Simulation summary

WRuN (P4/nmm) / MACE-MPA-0 (machine-learned potential) / unit-cell volume (6 atoms) 69.22 Å³ / volume per atom 11.54 Å³
ordered Cd0.8Hg0.2Se (No. 160) / r2SCAN / conventional cell volume (hexagonal axes) 869.6 Å³ / number of atoms in the cell 30 / volume per atom 28.99 Å³
Co2FeGa2Ir2Zn (No. 115) / PBEsol / volume of the conventional unit cell 100.1 Å³ / number of formula units Z 1 / volume per atom 12.51 Å³
ZrPd2Si2 (I4/mmm) / r2SCAN / volume of the conventional unit cell 158.3 Å³ / number of formula units Z 2 / volume per atom 15.83 Å³
F6LiMgNi (No. 163) / PBE+U / unit cell volume (Z = 2) 191.0 Å³ / volume per atom 10.61 Å³
CaRh2Sn7 (No. 139) / MACE-MPA-0 (machine-learned potential) / unit-cell volume 479.9 Å³ / number of atoms in the cell 20
ordered W0.75Mo0.25S2 (No. 25) / MACE-MPA-0+D3(BJ) (machine-learned potential) / volume of the unit cell (12 atoms) 215.4 Å³ / volume per atom 17.95 Å³
Ga2GeO6Zn (No. 146) / LDA / unit-cell volume (hexagonal axes, 30 atoms) 288.9 Å³
LiCuInAlTe4 (I-4) / PBEsol / unit cell volume (Z = 2) 468.5 Å³ / volume per atom 29.28 Å³
F6PbRb2Zn (No. 225) / PET-MAD-S 1.6+D3(BJ) (machine-learned potential) / unit cell volume 687.3 Å³ / number of atoms in the cell 40
NiScZnZr (No. 216) / r2SCAN / volume of the unit cell 275.2 Å³ / number of atoms in the cell 16 / volume per atom 17.20 Å³
C10H14FeN4O12 (No. 2) / rVV10 / volume of the unit cell 365.8 Å³ / number of formula units Z 1 / volume per atom 8.922 Å³
As3Ga7P4 (No. 160) / PET-OMat-S (machine-learned potential) / unit cell volume (hexagonal axes) 927.5 Å³ / number of formula units Z 3
ZrPtSi2 (Cmcm) / r2SCAN / unit cell volume 262.8 Å³ / number of atoms in the cell 16
AcO6PbPu (No. 163) / r2SCAN+U / unit-cell volume 300.8 Å³ / number of atoms in the cell 18
Ir8Na9O24 (No. 148) / r2SCAN / cell volume V (hexagonal axes) 1525 Å³ / number of atoms in the cell 123
C7H3F2N (No. 11) / r2SCAN+D3(BJ) / conventional cell volume 293.4 Å³ / number of formula units Z 2
Ag2GaInTe4 (No. 40) / PET-OMAD-S (machine-learned potential) / cell volume V 1020 Å³ / number of formula units Z 4
hexagonal GaInO3 (No. 194) / SevenNet-l3i5 (machine-learned potential) / unit cell volume 119.9 Å³ / number of atoms in the cell 10
Sc2SeTe (No. 166) / PBEsol / volume of the conventional unit cell (hexagonal axes) 263.7 Å³ / number of formula units Z 3 / volume per atom 21.97 Å³
PbS2Sn (No. 14) / r2SCAN+rVV10 / volume of the unit cell (16 atoms) 405.8 Å³
ordered AgW0.5Mo0.5O3 (No. 225) / r2SCAN / unit-cell volume 472.4 Å³ / number of atoms in the cell 40 / volume per atom 11.81 Å³
AsBiO4 (No. 141) / HSE06 / unit-cell volume (Z = 4) 341.5 Å³ / volume per atom 14.23 Å³
O3SeZn (No. 62) / PBE / unit cell volume 241.0 Å³ / number of atoms in the cell 20
AgCaCdLa (No. 99) / r2SCAN / volume of the unit cell (4 atoms) 110.9 Å³ / volume per atom 27.73 Å³
AgAlMg2S4 (No. 31) / HSEsol / volume of the unit cell 345.8 Å³ / number of atoms in the cell 16
CaZn4 (No. 139) / PBEsol+D3 / conventional cell volume 174.0 Å³ / number of formula units Z 2
AlMnNb4Si2 (No. 140) / r2SCAN / unit-cell volume (32 atoms) 500.8 Å³
Hf4MgN5 (No. 12) / r2SCAN / conventional cell volume 227.0 Å³ / number of formula units Z 2
I6Pb2V (No. 12) / LDA / unit cell volume (Z = 2) 662.1 Å³
Ga4AlBP6 (P3m1) / PBEsol / volume of the unit cell (Z = 1) 224.8 Å³
Ag4AlCu3 (No. 25) / r2SCAN / cell volume V 119.1 Å³ / number of atoms in the cell 8